DFT results

Crystal, Space group, System, Theory, Remark, Result, measured
Ba5Sr4In4, I4/m, "(110) surface, Ba termination above In", r²SCAN, -, E_vac − EF 2.3 eV, -
Sr3Al2O6, I4/mmm, -, r²SCAN+rVV10, or more, highest hole effective mass in any crystal direction 50 m_e, -
LiCa2Si2, C2/m, compare: mixture, RPBE, -, volume calculated with the RPBE functional 23.24 Å³ per atom; RPBE formation energy -0.403 eV per atom, -
Cs2MoI2Cl4, I4/mmm, -, r²SCAN+U+rVV10, -, energy above the convex hull 78 meV/atom; density 4.09 g/cc; ΔHf (incl. SOC) -1.483 eV per atom, -
wurtzite BP, P63mc, -, TM, -, ΔHf -0.4 eV per atom, "BP (phase not stated): formation enthalpy = -27.6 kcal/mol (298 K, crystalline, fluorine bomb calorimetry)"
CaAsI, P2_1/m, -, r²SCAN+rVV10, -, average Bader volume of Ca 14.2 Å3; average Bader volume of As 27.2 Å3; average Bader volume of I 45.3 Å3, -
TiPdGe, P-62m, "V_Ti (q = 0), Ti-rich limit", r²SCAN, -, formation energy without structural relaxation 2.72 eV; change in net magnetic moment 0.0 Bohr magnetons, -
EuPt2Si2, I4/mmm, -, r²SCAN, -, nearest-neighbour spacing d(Si–Si) 2.45 Å; shortest Pt–Si bond length 2.46 Å; shortest Eu–Si bond length 3.23 Å, -
YZr2Cu4Si4, Immm, -, r²SCAN, -, 4d-projected electron count per Y site in the occupied bands 2.5; EF-referenced center of mass of the occupied Y 4d partial DOS -2.91 eV; 4d-projected electron count per Zr site in the occupied bands 3.2; EF-referenced center of mass of the occupied Zr 4d partial DOS -2.95 eV; 3d-projected electron count per Cu site in the occupied bands 9.7; EF-referenced center of mass of the occupied Cu 3d partial DOS -4.10 eV, -
Sc2ZrP2, P4/mbm, -, r²SCAN, -, average QTAIM charge of Sc 1.49 e; average QTAIM charge of Zr 0.78 e; average QTAIM charge of P -1.88 e, -
C2H8NO3P, P2_12_12_1, -, HSE, -, theoretical Eg^dir 7.58 eV; theoretical fundamental gap including spin–orbit effects 7.50 eV, -
"amorphous germanium-silicon-arsenic-selenium (19 at.% Ge, 11 at.% Si, 29 at.% As and 41 at.% Se)", -, -, r²SCAN with HSE06's shift, a learned potential made the glass, n(1550 nm) 2.992, -